First-principles data

ordered Ge2.5Si1.5C (R3m, no. 160) / r2SCAN / bulk elastic modulus 99 GPa
AuAgLa (P-6m2, no. 187) / r2SCAN / unscreened Drude plasma frequency ħω_p 4.76 eV / lowest of the three principal unscreened plasma energies 4.00 eV / position of the lowest plasmon resonance 10.57 eV / plasmonic quality factor −ε1/ε2 at 633 nm 0.98 / fraction of incident sunlight absorbed by an opaque specimen 34 % / daylight transmission at 10 nm thickness 41 %
KSr2Nb3O9 (P-3m1) / r2SCAN / shortest Nb–O bond length 2.00 Å / shortest Sr–O bond length 2.82 Å / shortest K–O bond length 2.85 Å
EuLiO2 (Pnma, no. 62), Mössbauer signal from 151Eu nuclei / r2SCAN / Eu Mössbauer isomer shift with respect to EuF3 2.0 mm/s